Computed values

formula; space group; theory; volume of the conventional unit cell [Å³]; number of atoms in the cell
LuAu3; No. 59; r2SCAN; 152.4; 8